{"formula": "Ni9SnSi2", "sg": "No. 123", "xc": "r²SCAN", "electronic DOS at the Fermi energy [per eV per atom]": 0.42}